formula, symmetry, case, method, ΔE_ads of undissociated NH3 at the r²SCAN level [eV]
BaCu2Ga, R-3m, (0001) facet, r2SCAN, -0.72
Zn2FeCr3O8, R-3m, (0001) surface, r2SCAN, -1.39